Calculated properties

r2SCAN meta-GGA predicts that Dy(HCO2)3 (space group R3m) has a shear modulus of 39.2 GPa, a Young's modulus of 103 GPa, a Poisson ratio of 0.32, a density of 4.05 g/cm³, a hydrostatic bulk modulus of 94.1 GPa and a universal anisotropy index of 0.30.
r²SCAN+rVV10 gives HSeY (space group P-6m2) a shear modulus of 70 GPa and a Young's modulus of 166 GPa.
r2SCAN meta-GGA gives AlCo4Mn3 (space group I4/mmm) a shear modulus of 126 GPa, a Young's modulus of 313 GPa, a Poisson ratio of 0.24, a density of 7.79 g/cm³, a hydrostatic bulk modulus of 202 GPa and a universal anisotropy index of 0.57.
r2SCAN meta-GGA gives LaNi2P4 (space group I4/mmm) a shear modulus of 56 GPa and a Young's modulus of 147 GPa.
r2SCAN meta-GGA gives C5Nb2Ta4 (space group C2/m) a shear modulus of 179 GPa and a Young's modulus of 440 GPa.
r2SCAN meta-GGA predicts that B2TiV2 (space group P4/mbm) has a shear modulus of 179 GPa, a Young's modulus of 427 GPa, a Poisson ratio of 0.20, a density of 5.51 g/cm³, a hydrostatic bulk modulus of 234 GPa and a universal anisotropy index of 0.10.
r2SCAN meta-GGA gives AsGe (space group P6_3/mmc) a shear modulus of 18 GPa and a Young's modulus of 44 GPa.
r2SCAN meta-GGA gives In4Sc5Y (space group P4/mmm) a shear modulus of 27.7 GPa, a Young's modulus of 72.8 GPa, a Poisson ratio of 0.31, a density of 5.43 g/cm³, a hydrostatic bulk modulus of 64.8 GPa and a universal anisotropy index of 4.6.
r2SCAN meta-GGA predicts that Sr2Zn2O2SeS (space group P3m1) has a shear modulus of 31.9 GPa, a Young's modulus of 82.5 GPa, a Poisson ratio of 0.29, a density of 4.68 g/cm³, a hydrostatic bulk modulus of 65.2 GPa and a universal anisotropy index of 0.06.
r2SCAN meta-GGA gives Ca4SnS5 (space group I4) a shear modulus of 37.4 GPa, a Young's modulus of 92.5 GPa, a Poisson ratio of 0.24, a density of 3.09 g/cm³, a hydrostatic bulk modulus of 58.3 GPa and a universal anisotropy index of 0.52.
r2SCAN meta-GGA predicts that CoPt6Zn (space group P4/mmm) has a shear modulus of 82.3 GPa, a Young's modulus of 222 GPa, a Poisson ratio of 0.35, a density of 18.4 g/cm³, a hydrostatic bulk modulus of 241 GPa and a universal anisotropy index of 0.32.
r2SCAN meta-GGA predicts that InMgRh4Zn2 (space group P4/mmm) has a shear modulus of 77.1 GPa, a Young's modulus of 201 GPa, a Poisson ratio of 0.30, a density of 9.80 g/cm³, a hydrostatic bulk modulus of 170 GPa and a universal anisotropy index of 0.39.